Simulation summary

r2SCAN predicts that the (14-50) Pd4Zr3 surface (R-3, rhombohedral) (terminated by Pd over Zr) has an outward displacement of the outermost Pd atoms relative to the slab centre of -0.28 Å.
r2SCAN predicts that the (101) As2HfO8Sr surface (C2/m, monoclinic) (terminated by 2 O over 2 O and As) has an outward displacement of the outermost O atoms relative to the slab centre of -0.26 Å.